Simulation summary

Formula & Symmetry & System & Functional & Remark & Result \\
\hline
winstanleyite (titanium tellurite) & - & absolute temperature 300 K & r2SCAN meta-GGA & - & lattice thermal conductivity 1.3 W/(m K); isotopically pure lattice thermal conductivity 1.4 W/(m K); lattice thermal conductivity in 100 nm grains 1.2 W/(m K); lattice thermal diffusivity 0.57 mm²/s; isochoric heat capacity 2.28 MJ/(m³ K); heat capacity weighted anharmonic linewidth percent of frequency 6.4 \\
FePt$_{6}$Au & P4/mmm & - & r2SCAN meta-GGA & - & shear modulus 65.8 GPa; Young's modulus 181 GPa; Poisson ratio 0.37; density 19.4 g/cm³; hydrostatic bulk modulus 240 GPa; universal anisotropy index 0.50 \\
ZrIrGa$_{4}$ & Cmcm & - & r2SCAN meta-GGA & - & mean interband ε2 from 800 to 2500 nm 41 \\
Mn$_{2}$HfF$_{8}$ & C2/m & - & r2SCAN + SOC & - & magnetic anisotropy constant 0.079 MJ/m³; magnetic anisotropy energy 0.035 meV per magnetic atom \\
Mg6CrN5 & P63/mcm & - & r2SCAN meta-GGA & - & energy above hull 127 meV/atom; cohesive energy 3.93 eV/atom; density 3.00 g/cm³ \\
KBi(IO$_{3}$)$_{3}$(OH) & P-1 & - & r2SCANh & - & static dielectric constant 12 \\
beta-silver vanadium trioxide & Cm & - & r2SCAN meta-GGA & - & static dielectric constant 16 \\
La$_{4}$N$_{2}$Te$_{2}$S & C2/m & absolute temperature 600 K & r2SCAN+rVV10 & - & lattice thermal conductivity (a) 1.4 W/(m K); lattice thermal conductivity (b) 2.7 W/(m K); lattice thermal conductivity (c) 1.2 W/(m K) \\
Mg$_{7}$TiH$_{16}$ & Fm-3m & - & PBEsol+DMFT & - & largest lasting moment of a d shell in the paramagnet 1.506 μB; largest instantaneous moment of a d shell 2.049 μB \\
BiAlSe$_{3}$ & Ama2 & - & r2SCAN+rVV10 & - & formation energy -0.7 eV per atom \\
ScPt$_{7}$ & Fm-3m & - & MACE-MPA-0 (machine-learned potential) & - & lowest optical phonon at the zone centre (negative if imaginary) 74.01 cm⁻¹ \\
non-crystalline Si$_{36.36}$O$_{45.45}$N$_{18.18}$ & - & Cl incorporated on the O site ($\mathrm{Cl_{O}}$), arithmetic mean over sites, Fermi level at E$_{V}$, with respect to molecular Cl$_{2}$ and molecular O$_{2}$ & r2SCAN meta-GGA & the same calculation in HSE06 failed its lab check in oxides; a learned potential made the glass & formation energy (charge +1) 2.79 eV; formation energy (charge 0) 5.03 eV; formation energy (charge -1) 7.00 eV \\
PbTiF$_{6}$ & R-3m & - & r2SCAN meta-GGA & - & electron density of states mass 12 m_e; effective density of conduction states at 300 K 1.1e+21 per cm³; distance to the next conduction band 0.00 eV; hole mass 2.3 m_e; hole density of states mass 5.4 m_e; effective density of valence states at 300 K 3.1e+20 per cm³ \\
Bi$_{2}$Cu(SeO$_{3}$)$_{4}$ & P2$_{1}$/c & - & r2SCAN meta-GGA & - & distance to the next valence band of its spin 0.30 eV \\
Ca$_{2}$Au$_{4}$In$_{3}$ & Cmce & - & r2SCAN meta-GGA & - & computed band gap with spin-orbit coupling 0.00 eV \\
CaNiCu & Imma & - & r2SCAN meta-GGA & - & plasma energy 3.6 eV; root mean square Fermi speed 0.49 ×10⁶ m/s; states of both spins at Fermi level 0.33 per eV per atom; electron phonon coupling lambda 0.17; transport electron phonon coupling 0.17; phonon energy below which half of the transport coupling lies 16 meV \\
Rb2NiBr5 & I4mm & - & r2SCAN+U+rVV10 & - & hole mass (in the ab plane) 1.1 m_e; hole mass (along c) 1.2 m_e \\
Nb$_{2}$FeIn & P4/mmm & - & r2SCAN meta-GGA & - & volume 17 Å³ per atom \\
PdAu$_{6}$ & R-3m & - & r2SCAN meta-GGA & - & colour CIELAB (L*) 84; colour CIELAB (a*) 1; colour CIELAB (b*) 9; colour CIELAB (C*) 9 \\
B2 LiMg & Pm-3m & - & r2SCAN meta-GGA & - & volume 20 Å³ per atom \\
In5AlP6 & C2/m & - & GAM & - & formation energy 0.4 eV per atom \\
Ba$_{2}$BiInS$_{5}$ & Cmc2$_{1}$ & - & r2SCAN+rVV10, corrected for spin-orbit coupling & - & formation energy -1.5 eV per atom \\
LaRh6As4 & P-6m2 & - & r2SCAN meta-GGA & - & bulk modulus 187 GPa \\
BaMo$_{2}$O$_{2}$(P$_{2}$O$_{7}$)$_{2}$ & P2$_{1}$/c & - & r2SCAN+U & - & electrons per atom (filled shells, Ba 5p) 6.0; band centre from the valence band top (filled shells, Ba 5p) -10.78 eV; electrons per atom (filled shells, Mo 4d) 3.5; band centre from the valence band top (filled shells, Mo 4d) -4.31 eV; electrons per atom (filled shells, P 3p) 1.1; band centre from the valence band top (filled shells, P 3p) -6.09 eV \\